Computed values

Formula	Space group	System	Functional	Remark	Result
Cd$_{2}$Zn$_{2}$Hg$_{2}$S$_{3}$Se$_{3}$	P1, No. 1	ordered P1 structure with 75% unlike-atom pairs	r2SCAN	-	hole mass (harmonic mean over directions) 0.239 m_e; energy relative to the Cm order -13.89 meV/atom
orthorhombic BaNi$_{2}$P$_{4}$	-	-	HSE06 + SOC	-	undoped carriers of each sign (300 K) 1.8e+21 per cm³; undoped carriers of each sign (600 K) 1.9e+21 per cm³; undoped carriers of each sign (900 K) 1.9e+21 per cm³
BaLaAgS$_{3}$	Cmcm, No. 63	free holes	HSE06 + SOC	-	Seebeck coefficient at 600 K (doping 1e+18 per cm³) 682 μV/K; Seebeck coefficient at 600 K (doping 1e+19 per cm³) 485 μV/K; Seebeck coefficient at 600 K (doping 1e+20 per cm³) 293 μV/K; Seebeck coefficient at 600 K (doping 1e+21 per cm³) 125 μV/K
WMnPt$_{6}$	P4/mmm, No. 123	-	r2SCAN	metallic, and in good metals electrons carry most of the heat	bulk over shear modulus 2.45; longitudinal sound speed 4.50 km/s; transverse sound speed 2.31 km/s; mean sound speed 2.59 km/s; Debye temperature 311 K; minimum lattice thermal conductivity 0.83 W/(m K)
Pm-3m HfRu(110) on Pnma Ca2Sn(100)	-	-	r²SCAN+rVV10	-	shortest distance across 2.56 Å; interface dipole 2.03 eV
Sr$_{4}$GaBi$_{4}$	P4$_{2}$/nmc, No. 137	-	r²SCAN+rVV10	-	nearest neighbours (Ga–Bi) 2.77 Å; nearest neighbours (Sr–Ga) 3.26 Å
Ta3Ru	P4/mmm	(114) surface	r2SCAN	-	work function 3.87 eV
CoPt$_{4}$Ni$_{4}$ (100) surface	I4/mmm, No. 139	4.0 Å thick film	r2SCAN	-	mean distance to the nearest neighbour 2.495 Å; distance between the film's outermost nuclei 2.567 Å; shortest distance between two atoms 2.266 Å
Y$_{2}$Pt$_{9}$In	P4/mmm, No. 123	-	r2SCAN	-	theoretical band gap with spin-orbit coupling 0.00 eV
BaCaMnSe$_{3}$	Cmcm, No. 63	-	r²SCAN+rVV10	-	distance to the next valence band of its spin 0.00 eV
K2InCl5	C2	on the lattice of K2InBr5	AM05	-	theoretical band gap 3.62 eV
Y$_{2}$Sc$_{3}$GaN$_{6}$ (100) surface	C2/m, No. 12	6.9 Å thick film	HSE06	-	surface electron affinity 1.66 eV
Co$_{5}$B$_{16}$	Pmma, No. 51	neutral missing B atom (v$_{\mathrm{B}}$), Wyckoff position 2e at (0.25, 0, 0.21), B-rich limit	r2SCAN	-	unrelaxed formation energy 1.07 eV; change of net moment 0.0 μB
Ca$_{2}$SnN	Cmcm, No. 63	-	r2SCAN	-	bulk modulus 55 GPa
CaIrO3	Pnma	-	r2SCAN	-	formation energy -1.86 eV/atom
rhombohedral ScBO$_{3}$ (10-11) deposited on rhombohedral Al$_{2}$O$_{3}$ (01-12)	-	-	r²SCAN+rVV10	-	work of separation 1.60 J/m²; shortest distance across 1.87 Å; interface dipole -0.263 eV